Simulation summary

Compound, Space group, Theory, Remark, Result
cubic Au1 Mn1, Pm-3m, MS2, -, total magnetic moment 0.00 μB per formula unit
orthorhombic Eu1 Ge2 Ir1, Cmcm, DFT-r2SCAN, -, total spin moment per formula unit 0.00 μB
Sc5Co4Pt, P4/mmm, DFT-HSE06, -, total magnetic moment 1.21 μB per formula unit
In3SbAs2, Imm2, DFT-r2SCAN, -, total magnetic moment 0.00 μB per formula unit
tetragonal F8 Ni2 Sr1, I422, DFT-r2SCAN, another spin order may be lower, net moment 2.00 μB/formula unit
TaOsPt4Si, P4/mmm, DFT-r2SCAN, -, magnetic moment per formula unit 0.00 μB
PdPtF6, R-3, DFT-r2SCAN, -, magnetic moment per formula unit 2.0 μB
rhombohedral Na1 S2 Yb1, R-3m, BLYP, in its own antiferromagnetic order, magnetic moment per formula unit 0.00 μB
monoclinic B2 Ba1 Cu1 O5, C2, DFT (LDA), in its own antiferromagnetic order, total magnetic moment per formula unit 0.00 μB
orthorhombic Ni1 O4 Rb1 V1, Pnma, PBE+U, -, M_tot per f.u. 0.00 μB
cubic Co4 Ni1 Ti1, F-43m, DFT-PBEsol, another spin order may be lower, net magnetic moment 5.23 μB/formula unit
trigonal Li1 Ni1 Sb2, P-3m1, DFT-r2SCAN, -, net magnetic moment 0.00 μB/formula unit
rhombohedral Pa2O5 (protactinium pentoxide), R-3m, DFT-HSE06, -, total spin moment 0.00 μB per formula unit
rhombohedral Ag1 Co1 S2, R-3m, DFT-r2SCAN, -, magnetic moment 0.00 μB/formula unit
monoclinic Ba4 Fe1 O12 Sr1 Ta2, C2/m, r2SCAN+U, -, magnetic moment 0.00 μB/formula unit
tetragonal Co1 Ir2 Sc1, P4/mmm, DFT (LDA), -, net moment 0.41 μB/formula unit
orthorhombic Co1 Fe1 Ni3, Imm2, HSE03, another spin order may be lower, magnetic moment per formula unit 7.21 μB
Sr2V3O8(OH), P21/m, r2SCAN+U, -, total spin moment 0.00 μB per formula unit
orthorhombic In16 Mo7 O48 Os1, Cmmm, r2SCANh, -, total magnetic moment per formula unit 2.00 μB
cubic Cd1 O6 Os1 Ra2, Fm-3m, DFT-r2SCAN, -, total spin moment 0.00 μB/formula unit
Fe2Co3Ni3, P4mm, DFT-PBEsol, another spin order may be lower, magnetic moment per formula unit 12.24 μB
Mg2AuAl3, Cmcm, DFT-r2SCAN, -, total magnetic moment per formula unit 0.00 μB
Co2Pd3Pt3, Fmmm, DFT-PBEsol, another spin order may be lower, total magnetic moment 6.00 μB per formula unit
monoclinic K3 Mn1 Na1 O4, C2/c, DFT-r2SCAN, -, net magnetic moment 0.00 μB per formula unit
monoclinic Fe2TiO5 (ferric titanate), C2/c, DFT-r2SCAN, -, magnetic moment 0.00 μB per formula unit
monoclinic As3 P1 Rh4 V4, Pm, DFT-PBEsol, another spin order may be lower, total spin moment 3.65 μB per formula unit
cubic Al8 As7 N1, F-43m, r2SCANh, -, magnetic moment per formula unit 0.00 μB
CaSnO3, R-3, r2SCAN+rVV10, -, total spin moment 0.00 μB/formula unit
L12 Mn3Ge, Pm-3m, DFT-r2SCAN, other calculations of this phase find no net moment, total spin moment 9.37 μB/formula unit
monoclinic In2 O1 Ti6, C2/m, DFT-r2SCAN, -, total spin moment 0.00 μB per formula unit
cubic CoSe2, Pa-3, OFR2, -, magnetic moment 0.97 μB/formula unit
monoclinic Ca2 N3 V1, C2/c, DFT-r2SCAN, -, net moment 0.00 μB/formula unit